[r²SCAN] Y2PtCu4Ga3 in P-4m2: cell volume = 168.3 Å³, number of formula units Z = 1
[GGA-PBEsol] Cs2Rb2AuI2Br in Cmmm: volume of the conventional unit cell = 769.5 Å³, number of formula units Z = 2, volume per atom = 48.09 Å³
[r²SCAN] MgAlCH in P4/mmm: volume of the unit cell (4 atoms) = 39.17 Å³
[r²SCAN] Sc in R-3m: volume of the conventional unit cell (hexagonal axes, 9 atoms) = 224.5 Å³
[GGA-PBEsol] MoGeSi in Fdd2: cell volume = 337.7 Å³, number of atoms in the cell = 24
[r²SCAN] SrAl2(P2O7)2 in P-1: conventional cell volume = 239.6 Å³, number of formula units Z = 1, volume per atom = 11.41 Å³
[PET-OMat-S (machine-learned potential)] CuZr in Cmcm: unit cell volume = 140.0 Å³, number of atoms in the cell = 8
[GGA-PBE] Ho9Fe5Si8 in Immm: unit cell volume = 816.6 Å³, number of atoms in the cell = 44, volume per atom = 18.56 Å³
[rev-vdW-DF2] BaZnSbP in P4/nmm: volume of the conventional unit cell (Z = 2) = 207.9 Å³, volume per atom = 25.99 Å³
[r²SCAN] Sr2CaNbN3 in P21/m: cell volume V (Z = 2) = 269.1 Å³
[r²SCAN] Mg2BeSiB2C2 in P3m1: cell volume (8 atoms) = 76.48 Å³, volume per atom = 9.560 Å³
[MACE-MPA-0 (machine-learned potential)] Bi3CuGeSe7 in P63: unit-cell volume = 665.4 Å³, number of atoms in the cell = 24
[GGA-PBEsol] ordered CdSe0.4Te0.6 in I-4m2: unit cell volume (20 atoms) = 633.1 Å³, volume per atom = 31.65 Å³
[r²SCAN] TaPt2 in Cmcm: unit cell volume = 193.2 Å³, number of formula units Z = 4
[GGA-PBEsol] Al5P3As2 in C2: unit cell volume = 427.4 Å³, number of atoms in the cell = 20
[GGA-PBEsol] Sn5S2Se2Te in R3m: volume of the conventional unit cell (hexagonal axes) = 782.0 Å³, number of formula units Z = 3
[PET-OMat-S (machine-learned potential)] Co7Pt in Fm-3m: volume of the unit cell = 371.5 Å³, number of atoms in the cell = 32, volume per atom = 11.61 Å³
[SevenNet-l3i5 (machine-learned potential)] L12 AgCu3 in Pm-3m: volume of the conventional unit cell (4 atoms) = 53.63 Å³
[SevenNet-l3i5 (machine-learned potential)] Pt10In2CSe in Pmmm: unit cell volume (Z = 1) = 226.5 Å³, volume per atom = 16.18 Å³
[r²SCAN] Nb2Ni3CdSn3 in Imm2: unit cell volume = 327.4 Å³, number of formula units Z = 2
[r²SCAN] CoRuSe4 in P21/c: unit-cell volume (12 atoms) = 209.8 Å³
[PET-OMat-S+D3(BJ) (machine-learned potential)] BI3 in P63/m: volume of the unit cell = 303.3 Å³, number of atoms in the cell = 8
[GGA-PBEsol] Zn4P2Sb3As3 in P1: unit cell volume = 288.2 Å³, number of formula units Z = 1
[r²SCAN+rVV10] Al7As3S6 in F222: unit-cell volume = 1393 Å³, number of formula units Z = 4
[r²SCAN] GeSi2N4 in R-3m: volume of the conventional unit cell (hexagonal axes, Z = 3) = 214.0 Å³
[r²SCAN] MgScTe2 in R-3m: volume of the conventional unit cell (hexagonal axes, Z = 3) = 312.4 Å³
[r²SCAN] BiSnSbO6 in P312: unit-cell volume = 123.4 Å³, number of atoms in the cell = 9, volume per atom = 13.71 Å³
[r²SCAN] AcAlMoO6 in P312: unit-cell volume (Z = 1) = 119.5 Å³
[r²SCAN] Cu4SnTe4 in I-42m: unit cell volume (Z = 2) = 447.1 Å³
[MACE-MPA-0 (machine-learned potential)] LuThAl6 in P-6m2: unit cell volume (8 atoms) = 162.0 Å³, volume per atom = 20.25 Å³
[r²SCAN] Ga2CuAgO4 in P-6m2: unit cell volume (8 atoms) = 91.98 Å³
[GGA-PBE] Sn2Ge3C3 in Pm: cell volume (8 atoms) = 137.3 Å³